DFT results

r²SCAN gives tetragonal calcium cobalt arsenide (Ca2Co3As4) [P-4m2, #115] a resistivity times mean free path along worst axis of 20.6 ×10⁻¹⁶ Ω m² and a spin polarisation of current of 31 %.

r²SCAN+rVV10 gives triclinic ordered Mg0.5Hg0.5Se [P1, #1] (at 300 K) a lattice thermal conductivity of 0.70 W/(m K), an isotopically pure lattice thermal conductivity of 0.71 W/(m K), a lattice thermal conductivity in 100 nm grains of 0.60 W/(m K), a lattice thermal diffusivity of 0.47 mm²/s, an isochoric heat capacity of 1.50 MJ/(m³ K) and a heat capacity weighted anharmonic linewidth percent of frequency of 5.0.